Computed values

Crystal  Space group  Theory  Remark  Result
Ca3Ce2N6Zr  No. 12  r²SCAN  -  isochoric heat capacity (50 K) 34 J/(mol K); isochoric heat capacity (100 K) 112 J/(mol K); isochoric heat capacity (200 K) 211 J/(mol K); isochoric heat capacity (298 K) 252 J/(mol K); isochoric heat capacity (600 K) 286 J/(mol K); isochoric heat capacity (1000 K) 294 J/(mol K)
ThRhAs  P63mc  r²SCAN  -  energy above hull 0.0 meV/atom; cohesive energy 6.06 eV/atom; states at Fermi level 0.16 per eV per atom; unenhanced Sommerfeld coefficient 1.14 mJ/(mol K²); density 10.87 g/cm³; formation energy with spin-orbit coupling -1.311 eV/atom
amorphous Ge31Se52Te17  -  r2SCAN+rVV10  a learned potential made the glass  vibrational entropy at 300 K 4.99 k_B per atom; zero-point energy 26.7 meV/atom
amorphous (HfO2)0.59(Ta2O5)0.139(MgO)0.205(Al2O3)0.066  -  r2SCAN+rVV10  a learned potential made the glass  vibrational entropy at 300 K 2.31 k_B per atom; zero-point energy 71.5 meV/atom